Simulation summary

Task: estimate the r2SCAN meta-GGA result for the 119Sn Mössbauer spectrum of PdSn<sub>5</sub>As<sub>4</sub> in I4/mmm.
Answer: ⟨δ⟩ relative to CaSnO<sub>3</sub> or SnO<sub>2</sub> 2.43 mm/s

Task: estimate the r2SCAN meta-GGA result for the 119Sn Mössbauer spectrum of Mg<sub>4</sub>IrPtSn<sub>2</sub> in P-6m2.
Answer: ⟨δ⟩ relative to CaSnO<sub>3</sub> or SnO<sub>2</sub> 1.64 mm/s